DFT results

| formula | symmetry | case | functional | remark | result |
|---|---|---|---|---|---|
| triclinic C$_{22}$H$_{34}$CoN$_{2}$O$_{20}$Zn | P-1 | - | HSE06 | - | calculated band gap 4.28 eV |
| orthorhombic WMoS$_{4}$ | Amm2 | molybdenum monovacancy | r²SCAN+rVV10 with HSE06 band edges | further charges may be stable | unpaired electrons (charge 0) 0.00; unpaired electrons (charge -1) 1; unpaired electrons (charge -2) 2; unpaired electrons (charge -3) 1 |